With r²SCAN, we obtain for Mn2Rh3O7(OH) [Cm] (remark: the magnetic order is undecided) a magnetic moment per formula unit of 0.00 μB.
Calculations on Cs2Rb3F6 [C2/m] with r²SCAN yield a magnetic moment per formula unit of 1.00 μB.